Simulation summary

Bi4Ca4K2RbCs in I4mm | SevenNet-l3i5 (machine-learned potential) (remark: without LO-TO splitting) | highest Γ-point phonon frequency: 196 cm^-1
NiCo3AgNb in R3m, ε_biax = +1.5% in the (0001) plane, all other strains zero | CHGNet 0.3.0 (machine-learned potential) (remark: without LO-TO splitting) | highest Γ-point phonon frequency: 258 cm^-1